MnCo3B4 in Pm, (012) surface, slab: large
functional: r²SCAN
OH adsorption energy (r2SCAN): -0.91 eV